First-principles data

HISS gives NiPd3In2 (P-3m1) (remark: without LO-TO splitting) a highest optical phonon frequency at Γ of 199 1/cm.

DFT-r2SCAN gives CrSn<sub>2</sub> (P6<sub>2</sub>22, #180) (remark: not the ground state; without LO-TO splitting) a highest optical phonon frequency at Γ of 135 1/cm.

MACE-MPA-0 (machine-learned potential) predicts that D03 Fe<sub>3</sub>Ge ((110) in-plane biaxial strain of +1%) (remark: without LO-TO splitting) has a highest optical phonon frequency at Γ of 245 1/cm.

SevenNet-0 (machine-learned potential) gives Ba<sub>2</sub>ScBiO<sub>6</sub> (R-3, #148) (remark: without LO-TO splitting) a highest optical phonon frequency at Γ of 645 1/cm.